First-principles data

AuGeTe4 (C2/m) by r²SCAN+rVV10 -> real part of the relative permittivity at 633 nm -26, imaginary permittivity ε″ at 633 nm 16
Ba4IrAu (I4/mcm) by r2SCAN -> real part of the relative permittivity at 633 nm -0.21, imaginary permittivity ε″ at 633 nm 6.6
Ca3Y2ScTe6 (C2/m) by r²SCAN+rVV10 -> real part of the relative permittivity at 633 nm 2.7, imaginary permittivity ε″ at 633 nm 1.9
Ti6FeRh (I4/mmm) by r2SCAN -> real part of the relative permittivity at 633 nm 1.3, imaginary permittivity ε″ at 633 nm 27
Mg4ZnIn5 (P-1) by r2SCAN -> real part of the relative permittivity at 633 nm -37, imaginary permittivity ε″ at 633 nm 22
Sc2CuIn8 (P4/mmm) by r2SCAN -> real part of the relative permittivity at 633 nm -13, imaginary permittivity ε″ at 633 nm 29
MnRh2Ga3 (P4/mmm) by r2SCAN -> real part of the relative permittivity at 633 nm -1.3, imaginary permittivity ε″ at 633 nm 16
AuBi2As (R-3m) by r²SCAN+rVV10 -> real part of the relative permittivity at 633 nm -38, imaginary permittivity ε″ at 633 nm 18
Ta5Ru6Rh (Immm) by r2SCAN -> real part of the relative permittivity at 633 nm 21, imaginary permittivity ε″ at 633 nm 31
La3Rh4Zn7 (C2/m) by r2SCAN -> real part of the relative permittivity at 633 nm -2.8, imaginary permittivity ε″ at 633 nm 20
SrCu2Ag (R3m) by r2SCAN -> real part of the relative permittivity at 633 nm -8.2, imaginary permittivity ε″ at 633 nm 5.7
HfTa5C4 (C2/m) by r2SCAN -> real part of the relative permittivity at 633 nm 4.3, imaginary permittivity ε″ at 633 nm 19